Calculated properties

compound  space group  theory  result
orthorhombic BaCaAl2Bi4  Imma  PET-OMAD-S (machine-learned potential)  unit cell volume 939.7 Å³; number of formula units Z 4
rhombohedral NiTeF2  R-3m  r2SCAN+U+rVV10  unit cell volume (hexagonal axes) 223.6 Å³; number of formula units Z 3; volume per atom 18.63 Å³
CaRh4In3  P4/mmm  DFT (r2SCAN)  unit cell volume (Z = 1) 136.1 Å³
BaCuGe3  I4mm  hybrid DFT (HSE06)  unit cell volume 212.6 Å³; number of atoms in the cell 10